Calculated properties

crystal, symmetry, system, theory, remark, result
Mg5O3, I4/mmm, -, r2SCAN, -, average volume per atom 12.3 Å^3/atom
HfO₂, -, "Li hopping between interstitial positions, polar orthorhombic, singly positive", CCSD(T) embedded in RPA+, this method missed its lab check, migration energy along the [0 0 1] direction 1.17 eV
Ba2Ag(BO3)2, C2/m, -, r2SCAN shifted to the HSE06 gap, -, direct absorption onset at α = 10 μm⁻¹ 2.06 eV; η_max of an ideal 0.5 μm thick solar cell (direct transitions only) 20.6 %
BaSr2Au4, Immm, -, r2SCAN, -, magnitude of the Sr quadrupole coupling constant 8.54 MHz; frequency of the uppermost Sr NQR line 1.37 MHz
Pr₂O₂Se, P3̄m1, -, r2SCAN, -, "lattice thermal conductivity along the a axis at 300 K from the Boltzmann transport equation with r2SCAN 14.80 W/mK; r2SCAN lattice thermal conductivity κL in the b direction at 300 K from the phonon Boltzmann equation 14.80 W/mK; lattice thermal conductivity along the c axis at 300 K (BTE, r2SCAN) 10.17 W/mK; phonon MFP at 50% of cumulative κL at 300 K from the Boltzmann transport equation with r2SCAN 48.6 nm; lattice contribution to the thermal conductivity at 300 K (directional average, single isotope per element, r2SCAN + BTE) 13.54 W/mK; four-phonon scattering rate of heat-carrying phonons normalized to their total rate at 300 K (Boltzmann equation, r2SCAN functional) 5.4 %"
Mg₈LaSb₆, R3̄, -, r2SCAN+rVV10, -, Drude plasma frequency 2.39 eV; rms Fermi velocity ⟨v_F²⟩^(1/2) 5.86 ×10⁵ m/s; electrical resistivity times electron MFP 52.0 ×10⁻¹⁶ Ω m²; minimum plasma frequency 0.67 eV; highest plasma frequency ωp in any direction 2.89 eV; ρλ product along the best axis 35.7 ×10⁻¹⁶ Ω m²
Ti₀.₈Si₀.₂O₁.₇₁N₀.₁₉/4H-SiC insulator-semiconductor interface, -, -, r2SCAN with hybrid band edges, a learned potential made the glass, valence band offset (barrier for holes from 4H-SiC into Ti₀.₈Si₀.₂O₁.₇₁N₀.₁₉) 1.751 eV
Ga₃InTe₂S₂, P3m1, -, r2SCAN+D3(BJ), -, unit-cell edge length a 3.892 angstrom; unit-cell edge length c 16.41 angstrom; calculated density 4.964 g/cc; average nearest-neighbor distance 2.515 angstrom; distance from indium to the closest atom in its first coordination shell 2.607 angstrom; longest center-to-vertex distance in the In coordination polyhedron 2.761 angstrom